Computed values

Formula, Symmetry, Functional, Remark, Result
Ni5BeGeSi, No. 38, DFT-r2SCAN, -, unit cell volume 167.4 Å³; number of formula units Z 2; volume per atom 10.46 Å³
Ti3Cu, No. 139, EAM (force field), doubtful: it relaxed to a cell whose proportions differ from the given one's by over 8%, unit cell volume (8 atoms) 130.9 Å³; volume per atom 16.36 Å³
Sr3Hg2P4, No. 12, vdW-DF3-opt2, -, unit cell volume (Z = 2) 439.3 Å³
Mo2TiSiC4, P3m1, DFT-HSE06, -, unit cell volume (8 atoms) 96.13 Å³; volume per atom 12.02 Å³
Ca4IrO6, R-3c, DFT-r2SCAN, -, "unit cell volume (hexagonal axes, 66 atoms) 838.9 Å³"
Rb2PbO3, Cmc21, DFT-r2SCAN, -, unit cell volume (Z = 4) 490.3 Å³; volume per atom 20.43 Å³
rock-salt LaTe, -, DFT (LDA), -, unit cell volume (8 atoms) 254.7 Å³
Sr3WO6, No. 148, DFT-r2SCAN, -, unit cell volume (hexagonal axes) 960.0 Å³; number of atoms in the cell 60
K3AlGa2O6, No. 12, DFT-PBEsol, -, unit cell volume (24 atoms) 281.8 Å³
CH4As2Te, No. 14, rVV10, -, unit cell volume (32 atoms) 605.8 Å³; volume per atom 18.93 Å³
antiperovskite Ba3SnO, Pm-3m, DFT-PBEsol, -, unit cell volume (Z = 1) 159.0 Å³
PdZn2, No. 225, r²SCAN-L, -, unit cell volume 209.3 Å³; number of atoms in the cell 12
TiReSe4, No. 187, PBE+D3(BJ), -, unit cell volume (Z = 1) 121.4 Å³
antifluorite K2Se, No. 225, vdW-DF-C09, -, unit cell volume (Z = 4) 437.8 Å³; volume per atom 36.48 Å³
RhAsS, No. 216, DFT-r2SCAN, -, unit cell volume (Z = 4) 204.6 Å³
Pt6Al7InSi, No. 1, DFT-r2SCAN, -, unit cell volume 244.3 Å³; number of formula units Z 1
ScZrRuCo, No. 99, DFT-HSE06, -, unit cell volume 64.58 Å³; number of formula units Z 1
Na3Sc(BO3)2, No. 2, DFT-r2SCAN, -, unit cell volume (12 atoms) 132.4 Å³
CsYCdSe3, No. 63, PET-OMat-S+D3(BJ) (machine-learned potential), -, unit cell volume 742.3 Å³; number of atoms in the cell 24
Ho2Mn2O7, Fd-3m, PBE+U, -, unit cell volume 998.8 Å³; number of formula units Z 8
AgBiO2, No. 12, DFT-r2SCAN, -, unit cell volume 295.4 Å³; number of atoms in the cell 16; volume per atom 18.46 Å³
YB6, No. 221, DFT-r2SCAN, -, unit cell volume 68.43 Å³; number of atoms in the cell 7; volume per atom 9.775 Å³
Cr4AuGeC2, No. 187, HISS, -, unit cell volume 87.84 Å³; number of atoms in the cell 8
RbN3, No. 123, DFT (LDA), -, unit cell volume (4 atoms) 70.91 Å³; volume per atom 17.73 Å³